First-principles data

| crystal | symmetry | functional | result |
|---|---|---|---|
| LaMgPd2Si2 | P-3m1 | r2SCAN meta-GGA | mean net atomic charge of La from Bader analysis 1.57 e; mean net atomic charge of Mg from Bader analysis 1.62 e; mean net atomic charge of Pd from Bader analysis -1.21 e; mean net atomic charge of Si from Bader analysis -0.38 e |
| Ba7Ca | Fm-3m | r2SCAN meta-GGA | mean net atomic charge of Ba from Bader analysis 0.17 e; mean net atomic charge of Ca from Bader analysis -1.18 e |
| In₃Au₂Ag₄ | P-1 | r2SCAN meta-GGA | mean net atomic charge of Ag from Bader analysis -0.08 e; mean net atomic charge of Au from Bader analysis -0.61 e; mean net atomic charge of In from Bader analysis 0.51 e |
| AuPtSb | C2/m | r2SCAN meta-GGA | mean net atomic charge of Pt from Bader analysis -0.56 e; mean net atomic charge of Au from Bader analysis -0.24 e; mean net atomic charge of Sb from Bader analysis 0.80 e |
| HfSc₃Tl₃Se₈ | R-3m | r2SCAN+rVV10 | mean net atomic charge of Tl from Bader analysis 0.60 e; mean net atomic charge of Sc from Bader analysis 1.80 e; mean net atomic charge of Hf from Bader analysis 2.11 e; mean net atomic charge of Se from Bader analysis -1.16 e |
| Rh₃Co₂La₈ | C2/m | r2SCAN meta-GGA | mean net atomic charge of La from Bader analysis 1.01 e; mean net atomic charge of Co from Bader analysis -1.48 e; mean net atomic charge of Rh from Bader analysis -1.70 e |
| Ca2Cu3AuGa4 | P-4m2 | r2SCAN meta-GGA | mean net atomic charge of Ca from Bader analysis 1.41 e; mean net atomic charge of Cu from Bader analysis -0.50 e; mean net atomic charge of Au from Bader analysis -1.06 e; mean net atomic charge of Ga from Bader analysis -0.07 e |
| CrAgO₄ | P2₁/c | r2SCAN+rVV10 | mean net atomic charge of Ag from Bader analysis 1.18 e; mean net atomic charge of Cr from Bader analysis 2.18 e; mean net atomic charge of O from Bader analysis -0.84 e |
| Fe₆BP | C2 | r2SCAN meta-GGA | mean net atomic charge of Fe from Bader analysis 0.30 e; mean net atomic charge of B from Bader analysis -0.81 e; mean net atomic charge of P from Bader analysis -1.01 e |
| Ta4NiPt | P4/mcc | r2SCAN meta-GGA | mean net atomic charge of Ta from Bader analysis 0.78 e; mean net atomic charge of Ni from Bader analysis -1.41 e; mean net atomic charge of Pt from Bader analysis -1.70 e |
| PaMg₂Na₃Te₆ | C2/m | r2SCAN+rVV10 | mean net atomic charge of Na from Bader analysis 0.85 e; mean net atomic charge of Mg from Bader analysis 1.65 e; mean net atomic charge of Pa from Bader analysis 1.96 e; mean net atomic charge of Te from Bader analysis -1.30 e |
| Pu3Al | Pm-3m | r2SCAN meta-GGA | mean net atomic charge of Pu from Bader analysis 0.33 e; mean net atomic charge of Al from Bader analysis -0.98 e |